With LDA, we obtain for AgAlSnTe3S in P1, #1 a volume of 29.3 Å³/atom.
With rVV10, we obtain for C5H9I4Hg2NO2 in P1, #1 a volume of 16.9 Å³/atom.
Calculations on ZnInON in Pca21 with r2SCAN yield a volume of 13.7 Å³/atom.
Calculations on Ni7Ge in P-6m2 (+1.2% biaxial strain in the (0001) plane) with HISS (remark: doubtful: the cell isn't fully relaxed) yield a volume of 12.3 Å³/atom.